compound	symmetry	functional	volume of the unit cell (12 atoms) [Å³]	volume per atom [Å³]
ZrSbSe	Immm	DFT-r2SCAN	283.1	23.59